Computed values

Q: What does DFT-r2SCAN give for ThUSb2S2 (P4/nmm) (remark: the magnetic order is undecided)?
A: The maximum local moment m_max is 2.60 μB, the μ_0M_s is 0.22 T, the absolute spin polarisation at the Fermi level is 23 % and the lowest energy among non-FM spin configurations, referenced to FM is 1 meV per magnetic atom.

Task: estimate the r2SCAN+U result for the strontium manganese oxide SrMn4O5 (P-1).
Answer: maximum local moment m_max 4.19 μB, μ_0M_s 0.00 T and lowest energy among non-FM spin configurations, referenced to FM -41 meV per magnetic atom